Ta2Nb2AsP3 [Cm] | DFT-PBE | volume of the unit cell (16 atoms) 261.6 Å³
tetragonal Cu4Mo [No. 87] | DFT-PBEsol | unit cell volume (10 atoms) 122.7 Å³
KNa2Ag2Cl5 [I4/mmm] | DFT-r2SCAN | unit cell volume (20 atoms) 467.0 Å³
rhombohedral Sn2GaInFe6 [No. 160] | DFT-r2SCAN | volume of the conventional unit cell (hexagonal axes, 30 atoms) 475.2 Å³